Calculated properties

| formula | space group | functional | modulus of rigidity (G) [GPa] | Young's modulus (Y) [GPa] | Poisson ratio (ν) | density [g/cc] | B [GPa] | universal anisotropy |
|---|---|---|---|---|---|---|---|---|
| Au2AgRhBa6 | R3 | r2SCAN | 8.5 | 22.0 | 0.30 | 5.57 | 18.6 | 0.41 |